{"compound": "PrMn₂Ge₂", "space_group": "I4/mmm", "method": "r²SCAN", "K_0 [GPa]": 81}
{"compound": "Au₄In₃Sb", "space_group": "I4/mmm", "method": "BEEF-vdW", "calculated VBM–CBM gap [eV]": 0.00}
{"compound": "Ge₆SSe₄Te", "space_group": "P1", "system": "neutral Te interstitial (Teᵢ), 24 atoms per supercell", "method": "GGA-PBEsol", "maximum change in position of a host atom [Å]": 1.931}
{"compound": "Cs₃RbMn₂Cl₈", "space_group": "P3̄m1", "method": "r²SCAN+U+rVV10 shifted to the HSE06 gap", "threshold energy for direct absorption of 1 per micrometer [eV]": 5.51, "calculated E_onset − E_g [eV]": 0.20, "threshold energy for direct absorption of 10 per micrometer [eV]": 6.80, "α at 589 nm (direct transitions only) [per μm]": 0.00, "ideal solar conversion efficiency of a 0.5 micron thick PV cell without phonon-assisted absorption [%]": 0.0}
{"compound": "Sr3InP3", "space_group": "Pnma", "system": "electrons", "method": "HSE06 with spin–orbit coupling", "Seebeck coefficient α for a doping density of 1e+18/cm³ at 900 K [uV/K]": -579, "Seebeck coefficient α for a doping density of 1e+19/cm³ at 900 K [uV/K]": -382, "Seebeck coefficient α for a doping density of 1e+20/cm³ at 900 K [uV/K]": -193}
{"compound": "Ag₂Cu₃In₅", "space_group": "P3m1", "method": "r²SCAN", "remark": "doubtful: it includes the strain energy of another functional's geometry", "enthalpy of formation [eV atom⁻¹]": 0.14}
{"compound": "HfTiTe₃", "space_group": "P2₁/m", "method": "r²SCAN+rVV10", "EFG V_zz (Hf) [×10²¹ V/m²]": -11.7, "electric field gradient asymmetry η at the hafnium nucleus": 0.14, "absolute value of the nuclear quadrupole coupling constant of hafnium [MHz]": 951, "Hf NQR frequency ν_NQR (highest line) [MHz]": 203, "EFG V_zz (Ti) [×10²¹ V/m²]": -2.82, "electric field gradient asymmetry η at the titanium nucleus": 0.46}
{"compound": "InGaN2", "space_group": "Pmc21", "system": "at 300 K", "method": "r²SCAN", "3rd-order/2nd-order force ratio in percent for thermal displacements with classical statistics": 15, "% of heat-carrying phonon scattering from 4ph processes": 5, "tunnelling contribution as a percentage of thermal conductivity": 0.00}
{"compound": "Cr₃Ti(PO₄)₆", "space_group": "P1", "method": "r²SCAN+U", "mean atomic volume [Å³/atom]": 12.5}
{"compound": "AgBiS₂ (silver bismuth sulfide)", "space_group": "R3̄m", "system": "mobile holes (h⁺)", "method": "r²SCAN with spin–orbit coupling", "remark": "The undoped crystal's own electrons and holes change the coefficient by 10 μV/K or more up to 10¹⁹ per cm³ at 600 K and up to 10²⁰ at 900 K, and the second set's often at heavier doping and lower temperature too. Those values hang on the gap, and on giving electrons and holes the same relaxation time. r2SCAN usually makes a gap too narrow. HSE06 gives these bands a gap of 0.67 eV", "(S²σ/τ)_max at T = 300 K [×10¹⁰ W/(m K² s)]": 45, "(S²σ/τ)_max at T = 600 K [×10¹⁰ W/(m K² s)]": 120, "(S²σ/τ)_max at T = 900 K [×10¹⁰ W/(m K² s)]": 190}
{"compound": "Rb₂Sn₂O₃", "space_group": "R3̄m", "system": "[11̄00], [0001] shear strain component = +3.6%", "method": "PBE0@PBE", "calculated VBM–CBM gap [eV]": 2.31}
{"compound": "CaSc₂O₄ (calcium scandate)", "space_group": "Cmcm", "method": "PBE0", "low-frequency dielectric constant": 19.6}
{"compound": "CsUO₃F", "space_group": "P2₁/m", "method": "r²SCAN", "phonon free energy F_ph(50 K) [meV/atom]": 49, "phonon free energy F_ph(100 K) [meV/atom]": 45, "phonon free energy F_ph(200 K) [meV/atom]": 27, "phonon free energy F_ph(298 K) [meV/atom]": 0.0, "phonon free energy F_ph(600 K) [meV/atom]": -121, "phonon free energy F_ph(1000 K) [meV/atom]": -339}
{"compound": "ZnGa3Al3", "space_group": "P63/m", "method": "r²SCAN", "density of states at the Fermi level [per eV per atom]": 0.37}
{"compound": "Ni₃Si (trinickel silicide)", "space_group": "Fm3̄m", "method": "HSE06", "mean density of states in a window of roughly ±0.2 eV centred on E_F [states/eV per atom]": 0.427, "mean magnitude of the group velocity on the Fermi surface [10⁵ m/s]": 7.199}
{"compound": "RaTiTeO₆", "space_group": "P3̄1c", "method": "r²SCAN shifted to the HSE06 gap", "static refractive index n(0)": 1.90, "electronic dielectric constant": 3.60, "n(589 nm)": 1.94, "optical birefringence (λ → ∞)": 0.071, "Δn at 589 nm": 0.081, "Abbe's number": 31}
{"compound": "MoCo2CuAl4", "space_group": "R-3m", "method": "PBEsol+DMFT", "calculated VBM–CBM gap [eV]": 0.00}
{"compound": "Pt₂NbAl", "space_group": "P6₃/mmc", "method": "r²SCAN", "K_0 [GPa]": 221}
{"compound": "ScMn₂Si₂", "space_group": "Pbcm", "method": "r²SCAN", "nearest-neighbour Mn–Si distance [Å]": 2.33, "nearest-neighbour Sc–Si distance [Å]": 2.74}
{"compound": "Sc₃Ir₂Ag₃", "space_group": "P6̄2m", "method": "LDA", "mean atomic volume [Å³/atom]": 17.2}
{"compound": "rock salt strontium selenide", "space_group": "Fm3̄m", "method": "r²SCAN+rVV10", "rms atomic displacement of strontium per Cartesian direction at 298 K [Å]": 0.097, "rms atomic displacement of selenium per Cartesian direction at 298 K [Å]": 0.096}
{"compound": "Fe₄Rh₃Pd", "space_group": "P4/mmm", "method": "r²SCAN", "density of states at the Fermi level [per eV per atom]": 0.73}
{"compound": "TlAgZnF₆", "space_group": "P3̄1c", "method": "r²SCAN", "root-mean-square displacement of fluorine along the c axis at 298 K [Å]": 0.179, "u_rms,⊥c(F, 298 K) [Å]": 0.156}
{"compound": "Ca2MnPd3Sb4", "space_group": "P-4m2", "method": "r²SCAN", "⟨q_Bader⟩(Ca) [e]": 1.46, "⟨q_Bader⟩(Mn) [e]": 0.67, "⟨q_Bader⟩(Pd) [e]": -0.75, "⟨q_Bader⟩(Sb) [e]": -0.34}